Simulation summary

formula  symmetry  case  method  result
ordered Sn₀.₄Si₀.₆  Imm2, no. 44  at 6 GPa  r2SCAN  wavenumber of the lowest-lying optical phonon at the Brillouin zone centre (negative if imaginary) 33.48 cm⁻¹
Pb₄SSeTe₂  P3m1, no. 156  in the Hg₄SSeTe₂ lattice  PBEsol  wavenumber of the lowest-lying optical phonon at the Brillouin zone centre (negative if imaginary) -39.07 cm⁻¹
TiNH  F-43m  +1.5% shear strain between [001] and [110]  r2SCAN  wavenumber of the lowest-lying optical phonon at the Brillouin zone centre (negative if imaginary) 144.2 cm⁻¹
SnV₂WS₈  P2/m, no. 10  -  rVV10  wavenumber of the lowest-lying optical phonon at the Brillouin zone centre (negative if imaginary) -126.1 cm⁻¹
ScIn2AlN4  R-3m  at 8 GPa  PET-OMAD-S (machine-learned potential)  wavenumber of the lowest-lying optical phonon at the Brillouin zone centre (negative if imaginary) 105.3 cm⁻¹; lattice thermal conductivity at 300 K, averaged over x, y and z 10.88 W/m-K; basal-plane (⊥ c) lattice thermal conductivity at T = 300 K 11.83 W/m-K; κ_ph ∥ c at 300 K 9.003 W/m-K; average κ_L at 300 K (isotopically pure) 10.90 W/m-K
TlLa₂NaTe₄  P2/m, no. 10  -  vdW-DF3-opt2  wavenumber of the lowest-lying optical phonon at the Brillouin zone centre (negative if imaginary) 35.68 cm⁻¹
PdCoCaGe₂  I4̄m2, no. 119  -  PBEsol  wavenumber of the lowest-lying optical phonon at the Brillouin zone centre (negative if imaginary) 111.2 cm⁻¹
MoZn₃O₆  R3, no. 146  biaxially strained by +1% in the (0001) plane  PBEsol  wavenumber of the lowest-lying optical phonon at the Brillouin zone centre (negative if imaginary) 66.80 cm⁻¹; mean clamped-ion dielectric constant 6.149; orientationally averaged refractive index in the long-wavelength limit 2.480; birefringence n_∥ − n_⊥ relative to the optic axis -0.127
Mg₆SO₃Se₂  P1, no. 1  -  PBEsol  wavenumber of the lowest-lying optical phonon at the Brillouin zone centre (negative if imaginary) 60.71 cm⁻¹; mean clamped-ion dielectric constant 4.519; orientationally averaged refractive index in the long-wavelength limit 2.126
Na2La2SSe3  P3m1  -  SevenNet-0+D3(BJ) (machine-learned potential)  wavenumber of the lowest-lying optical phonon at the Brillouin zone centre (negative if imaginary) 21.38 cm⁻¹
PdLaP  P6₃/mmc, no. 194  -  HSE06  wavenumber of the lowest-lying optical phonon at the Brillouin zone centre (negative if imaginary) 75.88 cm⁻¹
InAu₂Ca  P4/mmm, no. 123  -  PBEsol  wavenumber of the lowest-lying optical phonon at the Brillouin zone centre (negative if imaginary) 34.09 cm⁻¹
RhIr₃Fe₂Ta₂  Fmmm, no. 69  -  r2SCAN  wavenumber of the lowest-lying optical phonon at the Brillouin zone centre (negative if imaginary) 71.15 cm⁻¹
YCa₂S₃  P3̄m1, no. 164  uniaxial strain ε = -3% along [0001]  PET-OMat-S (machine-learned potential)  wavenumber of the lowest-lying optical phonon at the Brillouin zone centre (negative if imaginary) 119.5 cm⁻¹
Al₃CuY₂  Cm, no. 8  -  MACE-MPA-0 (machine-learned potential)  wavenumber of the lowest-lying optical phonon at the Brillouin zone centre (negative if imaginary) 70.33 cm⁻¹
ordered In₀.₅Al₀.₅N  P3m1, no. 156  -  PBEsol  wavenumber of the lowest-lying optical phonon at the Brillouin zone centre (negative if imaginary) 142.6 cm⁻¹; lattice thermal conductivity at 300 K, averaged over x, y and z 86.41 W/m-K; basal-plane (⊥ c) lattice thermal conductivity at T = 300 K 94.49 W/m-K; κ_ph ∥ c at 300 K 70.24 W/m-K; average κ_L at 300 K (isotopically pure) 87.28 W/m-K